Sr$_{2}$ScNbO$_{6}$ in R$\bar{3}$ / PBEsol / volume of the conventional unit cell (hexagonal axes): 387.5 Å³ / number of atoms in the cell: 30
BInN$_{2}$ in I$\bar{4}$2d / PBEsol / unit cell volume: 152.9 Å³ / number of atoms in the cell: 16